[DFT (LDA)] Ti₄N (Cmmm, no. 65): cell volume V (Z = 2) = 138.2 Å³